crystal	space group	functional	remark	result
Na3AuTe2	R-3c, rhombohedral	r2SCAN+D4	-	unit cell volume (hexagonal axes) 1106 Å³; number of formula units Z 6
Rh3Sb	I4/mmm	HSE06	-	volume of the conventional unit cell 119.2 Å³; number of atoms in the cell 8
orthorhombic dicalcium stannide	-	LDA	doubtful: it relaxed to a cell whose proportions differ from the given one's by over 8%	conventional cell volume 351.3 Å³; number of formula units Z 4; volume per atom 29.28 Å³
LaCuSnS3	P21/m	r2SCAN	doubtful: it relaxed to a cell whose proportions differ from the given one's by over 8%	unit-cell volume (Z = 2) 297.3 Å³